Computed values

Crystal  Space group  Case  Theory  Result
Cu<sub>3</sub>ZnCr<sub>8</sub>Se<sub>16</sub>  R3m  -  r2SCAN  one-dimensional r.m.s. amplitude of vibration of copper atoms at 0 K 0.047 Å; one-dimensional r.m.s. amplitude of vibration of zinc atoms at 0 K 0.046 Å; one-dimensional r.m.s. amplitude of vibration of chromium atoms at 0 K 0.043 Å; one-dimensional r.m.s. amplitude of vibration of selenium atoms at 0 K 0.040 Å
Ca<sub>2</sub>AuGa<sub>2</sub>  C2/m  -  r2SCAN  width of the photon-energy range with hyperbolic dispersion 0.00 eV; mean imaginary part of the interband dielectric function from 800 to 2500 nm 32
LiAuF4  C2/c  O on F's site, site 8f at 0.11 0.1 0.68  r2SCAN with HSE06 band edges  ZPL position for hole capture by a center of charge -1 3.57 eV; Franck–Condon relaxation energy on hole trapping by the -1 charge state 0.69 eV; mean energy of the phonons coupled to hole capture by a centre of charge -1 54 meV; lower limit on the Huang–Rhys factor for hole capture by a center of charge -1 12.7; ΔE<sub>b</sub> (classical, nonradiative hole capture, q = -1) 3.02 eV; emission peak energy for radiative hole capture in charge state -1 2.88 eV
SrPbTeO<sub>6</sub>  P312  -  PBEsol  lowest ω<sub>opt</sub>(Γ) (< 0 if imaginary) 85.95 cm-1; direction-averaged optical dielectric constant 3.973; direction-averaged n(0) 1.993; Δn (n<sub>e</sub> − n<sub>o</sub>) -0.294
Ag<sub>2</sub>TiO<sub>3</sub>  C2/c  negative charge carriers (e⁻)  r2SCAN with spin–orbit coupling  Seebeck coefficient at 600 K and a carrier concentration of 1e+18 cm⁻³ -629 μV/K; Seebeck coefficient at 600 K and a carrier concentration of 1e+19 cm⁻³ -431 μV/K; Seebeck coefficient at 600 K and a carrier concentration of 1e+20 cm⁻³ -239 μV/K; Seebeck coefficient at 600 K and a carrier concentration of 1e+21 cm⁻³ -72 μV/K
Ba<sub>2</sub>La<sub>4</sub>Sb<sub>3</sub>N<sub>2</sub>  I4/mmm  -  r2SCAN+rVV10  principal component of the electric field gradient at the barium site -8.24 ×10²¹ V/m²; electric field gradient asymmetry η at the barium nucleus 0.00; magnitude of e²qQ/h at the Ba site 47.0 MHz; highest NQR transition frequency for Ba 23.5 MHz; principal component of the electric field gradient at the lanthanum site -25.5 ×10²¹ V/m²; electric field gradient asymmetry η at the lanthanum nucleus 0.33
Ca<sub>2</sub>MgI<sub>6</sub>  P-31m  -  r2SCAN+rVV10  computed smallest direct band-gap energy E<sub>g</sub>,dir 3.97 eV; computed band gap including spin-orbit coupling 3.54 eV
Rb<sub>4</sub>IrF<sub>10</sub>  I4/m  -  r2SCAN  unsigned on-site spin magnetic moment (Ir, w/ SOC) 0.26 Bohr magnetons; total spin magnetic moment with spin-orbit coupling 0.99 μB per formula unit
dimorphite (As<sub>4</sub>S<sub>3</sub>)  -  -  BEEF-vdW  ΔE<sub>f</sub> -0.14 eV/atom
CuAlTeS  I212121  temperature: 300  r2SCAN  lattice thermal conductivity κ<sub>L</sub> in the c direction at 300 K from the phonon BTE with the r2SCAN functional 4.10 W/mK
Ba2Mo2N5  C2/m  -  r2SCAN  shear modulus of elasticity 49.2 GPa; Young's modulus E 126 GPa; Poisson's ratio 0.28; density 5.90 g cm⁻³; K 89.7 GPa; universal anisotropy index (5G_V/G<sub>R</sub> + K<sub>V</sub>/K<sub>R</sub> − 6) 1.0
Na<sub>2</sub>PdH<sub>2</sub>  I4/mmm  -  r2SCAN  ΔE<sub>f</sub> -0.32 eV/atom